Computed values

- Zr2CuAl2 (space group C2/m): r²SCAN interband part of Im ε(ω) at a photon energy of 3 eV 10, interband part of Im ε(ω) at a photon energy of 5 eV 9.8
- MgCr3(SO4)6 (space group R3): r2SCAN+U shifted to the HSE06 gap n_⊥c (λ = 589 nm) 1.35, refractive index along the c axis at 589 nm 1.11
- Sr3Au9Ga2 (space group Immm): r²SCAN interband part of Im ε(ω) at a photon energy of 0.5 eV 74, interband part of Im ε(ω) at a photon energy of 0.75 eV 56, interband part of Im ε(ω) at a photon energy of 1 eV 45, interband part of Im ε(ω) at a photon energy of 1.25 eV 31, interband part of Im ε(ω) at a photon energy of 1.5 eV 22, interband part of Im ε(ω) at a photon energy of 2 eV 14
- YCu3Ga2 (space group P63/mmc): r²SCAN g(E_F) 0.39 per eV per atom